Simulation summary

- CoFCl [P21/m]: PBEsol+SOC (remark: another spin order may be lower) net moment 3.00 μB/formula unit
- Na2(NH3)H2 [Cm, No. 8]: r2SCAN+rVV10 total magnetic moment 0.00 μB/formula unit
- HoNi6Pt24Pb [P4/mmm, No. 123]: r²SCAN (remark: 4f moments left out; the magnetic order is undecided) total magnetization per formula unit 11.14 μ_B
- Ti3W2Zn [P-3m1, No. 164]: r²SCAN total spin moment 0.00 μB per formula unit
- Hf2Co3Ni3Si4 [P6/mmm, No. 191]: r²SCAN (remark: the magnetic order is undecided) magnetic moment 0.28 μB per formula unit
- ScP3O9 [Cc, No. 9]: r2SCAN+rVV10 total magnetic moment 0.00 μB/formula unit
- Na4(CO3)F2 [C2, No. 5]: r²SCAN total spin moment per formula unit 0.00 μB
- CaMg2N2 [P-3m1]: r²SCAN magnetic moment per formula unit 0.00 μB
- SrNi4O8 [R-3m, No. 166]: r2SCANh magnetic moment 0.00 μB per formula unit
- CeCoIn5 [P4/mmm, No. 123]: r2SCAN0 net moment per formula unit 1.02 μB
- TaWO4 [I41md, No. 109]: r²SCAN total spin moment per formula unit 0.00 μB
- La2NiTcO6 [P21/c, No. 14]: r2SCAN+U net magnetic moment 0.00 μB/formula unit